DFT results

Calculations on AgCuS (Cmcm) with r²SCAN + SOC (remark: The undoped crystal's own electrons and holes change the coefficient by 10 μV/K or more up to 10¹⁹ per cm³ at 600 K and up to 10²⁰ at 900 K, and the second set's often at heavier doping and lower temperature too. Those values, of which some even have their sign reversed, hang on the gap, and on giving electrons and holes the same relaxation time. r2SCAN usually makes a gap too narrow. HSE06 gives these bands a gap of 1.03 eV) yield an undoped electrical conductivity over relaxation time at 300 K of 0.00087 ×10¹⁸ per Ω m s, an undoped electrical conductivity over relaxation time at 600 K of 0.14 ×10¹⁸ per Ω m s and an undoped electrical conductivity over relaxation time at 900 K of 1.0 ×10¹⁸ per Ω m s.